Calculated properties

| Formula | Space group | Method | Mean clamped-ion dielectric constant | Directionally averaged long-wavelength refractive index | Birefringence (ne − no) |
|---|---|---|---|---|---|
| Bi6WO12 | #148 | GGA-PBEsol | 7.137 | 2.672 | -0.085 |